DFT results

Calculations on IrTa₃W₂CN₃ (space group Pmm2) with PBEsol yield a unit cell volume (20 atoms) of 229.0 Å³.
With MACE-MPA-0 (machine-learned potential), we obtain for La₅Ta₂O₁₂ (space group C2/m) a cell volume of 598.9 Å³ and a number of atoms in the cell of 38.
Calculations on Rb2KAsCl5F (space group I4mm) with r2SCAN yield a unit cell volume (20 atoms) of 587.0 Å³ and a volume per atom of 29.35 Å³.
Calculations on Th4Ge3N2 (space group C2/m) with r2SCAN+rVV10 yield a cell volume V (Z = 2) of 427.0 Å³ and a volume per atom of 23.72 Å³.
Calculations on PdSe2 (space group Pa-3) with r2SCAN yield a cell volume V of 242.6 Å³ and a number of formula units Z of 4.
Calculations on LaRhAgSn₂ (space group P4/nmm) with r2SCAN yield a cell volume V of 231.8 Å³ and a number of formula units Z of 2.
Calculations on Sr₂Zn₃Ga₄Pb (space group P-4m2) with PET-MAD-S 1.6 (machine-learned potential) yield a unit-cell volume of 219.1 Å³, a number of atoms in the cell of 10 and a volume per atom of 21.91 Å³.
Calculations on ZrPtSi (space group F-43m) with LDA yield a conventional cell volume of 221.0 Å³ and a number of atoms in the cell of 12.
With r2SCAN0, we obtain for TeCl₄ (space group C2/c) a cell volume V of 2582 Å³ and a number of atoms in the cell of 80.
With SCAN+rVV10, we obtain for cubic Ag₂WO₄ a conventional cell volume (Z = 8) of 800.4 Å³ and a volume per atom of 14.29 Å³.
Calculations on Cs₂CdS₂ (space group Ibam) with MS1 yield a volume of the conventional unit cell (20 atoms) of 722.8 Å³ and a volume per atom of 36.14 Å³.
With PET-OMat-S+D3(BJ) (machine-learned potential), we obtain for In4TeSe2S (space group P3m1) a conventional cell volume (8 atoms) of 240.8 Å³.
Calculations on hcp Mg (space group P63/mmc) with PBEsol yield a unit-cell volume (2 atoms) of 44.94 Å³.
With PBEsol, we obtain for Nb6V7 (space group R-3m) a cell volume (hexagonal axes, Z = 3) of 597.9 Å³.
Calculations on C₁₂H₁₂Br₃N₂Sb (space group P-1) with r2SCAN+rVV10 yield a unit cell volume (Z = 2) of 756.0 Å³.
With r2SCAN, we obtain for RbS2IO8 (space group C2/m) a cell volume V of 431.8 Å³ and a number of atoms in the cell of 24.
With PBEsol, we obtain for Be₄Sn₄P₄BiSb₃ (space group P1) a unit cell volume of 374.7 Å³ and a number of formula units Z of 1.
With PET-MAD-S 1.6 (machine-learned potential), we obtain for TaAsP (space group Cm) a cell volume (Z = 8) of 407.5 Å³ and a volume per atom of 16.98 Å³.
Calculations on CuBe₂Al (space group Fm-3m) with r2SCAN yield a unit cell volume of 169.4 Å³ and a number of formula units Z of 4.
Calculations on CaYO₂Cl (space group C2/m) with PBEsol yield a unit cell volume of 369.8 Å³ and a number of formula units Z of 4.
Calculations on CoPdSi₂ (space group P2₁) with PBEsol yield a volume of the unit cell of 97.43 Å³ and a number of formula units Z of 2.
With optB88-vdW, we obtain for cubic SrTiO₃ a conventional cell volume of 60.74 Å³ and a number of formula units Z of 1.
With CAM-B3LYP+SOC, we obtain for TlLuTe₂ (space group P6₃/mmc) a unit cell volume of 281.0 Å³ and a number of atoms in the cell of 8.
Calculations on Sc2ReSi2 (space group P4/mbm) with r2SCAN yield a cell volume of 165.3 Å³ and a number of atoms in the cell of 10.